Simulation summary

Calculations on sodium replacing strontium in Sr2PdGa10 (No. 139) (1 in 4) with hybrid DFT (HSE06) yield an energy of substitution of 1.63 eV.
With DFT (r2SCAN), we obtain for copper replacing gallium in Pt4GaSi (No. 123) (1 in 4) an energy of substitution of 1.80 eV.
Calculations on indium replacing gallium (site 2 of 3) in Ca2Au3Ga4Al (No. 21) (1 in 12) with PET-OMAD-S (machine-learned potential) yield an energy of substitution of 0.28 eV.
Calculations on lead replacing titanium in Ba2TiNbO6 (No. 225) (1 in 4) with hybrid DFT (HSE06) (remark: doubtful: it includes the strain energy of another functional's geometry) yield an energy of substitution of 6.65 eV.